## ZnSiAsP (Cc)
r2SCAN results
index of refraction for b-polarized light: 3.188
refractive index n for polarisation along θ = 66° from z, φ = 0° from x: 3.188
refractive index n for polarisation along θ = 24° from z, φ = 180° from x: 3.212

## NaAg2SnCl8 (P2/m)
r2SCAN+rVV10 results
electron DOS effective mass: 6.1 m_e
effective density of states in the conduction band at 300 K: 3.7e+20 cm^-3
gap to the next-higher conduction band in the same spin channel: 1.60 eV
hole eff. mass: 9.8 m_e
mdh*: 11 m_e
NV (300 K): 9.7e+20 cm^-3

## AlTl2F5 (Cmcm)
r2SCAN results
E(VB) − E(VB−1): 0.18 eV

## Al3Ba3As5 (R-3c), Co_Al, site 18e, (x, y, z) = (0.27, 0, 0.25), μ limit with the lowest defect E_form
r2SCAN+rVV10 with HSE06 band edges results
formation energy ΔEf with the Fermi level at the center of the bandgap: 0.50 eV

## U3ScRb4S8 (R-3m)
HSE06 results
computed band gap Eg: 0.16 eV

## AuCu2Ge4 (C2/m)
r2SCAN results
Cu 3d projected DOS at the Fermi level (states/eV per Cu atom): 0.14
Au 5d projected DOS at the Fermi level (states/eV per Au atom): 0.12
Ge 4s projected DOS at the Fermi level (states/eV per Ge atom): 0.094
Ge 4p projected DOS at the Fermi level (states/eV per Ge atom): 0.39

## CaBiBS4 (C2/m)
r2SCAN+rVV10 results
mh* along b: 0.30 m_e
effective mass of holes at an angle of 14° to [10−1]: 1.1 m_e
effective mass of holes at an angle of 11° to [101]: 13 m_e

## Np2Tl3KTe6 (C2/m)
r2SCAN+rVV10 results
average Bader charge of K: 0.78 e
average Bader charge of Tl: 0.49 e
average Bader charge of Np: 1.65 e
average Bader charge of Te: -0.92 e

## W2InYN6 (Pmc21)
r2SCAN results
density ρ: 8.85 g/cm3
signed distance to the hull of all other phases (positive above): 69 meV per atom
cohesive energy (E_coh): 5.82 eV/atom

## TiZrCa2Ge2O10 (P-1)
r2SCAN results
11 component of the elastic stiffness tensor in Voigt notation: 209 GPa
12 component of the elastic stiffness tensor in Voigt notation: 83.4 GPa
13 component of the elastic stiffness tensor in Voigt notation: 85.8 GPa
22 component of the elastic stiffness tensor in Voigt notation: 223 GPa
23 component of the elastic stiffness tensor in Voigt notation: 77.0 GPa
33 component of the elastic stiffness tensor in Voigt notation: 196 GPa

## Zn2Au4Ni (I4/mmm)
r2SCAN results
shortest Au–Zn bond length: 2.71 angstrom
shortest Ni–Au bond length: 2.71 angstrom

## La5BaS8 (I-4)
HSE06 results
bulk modulus: 72 GPa

## Y3MoB7 (Cmcm)
r2SCAN results
mean imaginary part of the interband dielectric function from 800 to 2500 nm: 23

## CuRb2Br7 (I4/mmm)
r2SCAN+rVV10 results
electron DOS effective mass: 1.1 m_e
effective density of states in the conduction band at 300 K: 3.1e+19 cm^-3
E_CB2 − E_CB1: 1.39 eV
hole eff. mass: 1.2 m_e
mdh*: 8.6 m_e
NV (300 K): 6.3e+20 cm^-3

## Cs2KGaP2 (Ibam)
r2SCAN+rVV10 shifted to the HSE06 gap results
refractive index along the a axis at 589 nm: 3.14
refractive index at 589 nm for light polarized along b: 2.91
refractive index at 589 nm for light polarized along c: 3.09

## Y2FeZn (P4/mmm)
r2SCAN results
resistivity × MFP, worst axis: 15.0 ×10⁻¹⁶ Ω m²
charge-current spin polarization Pj: 42 %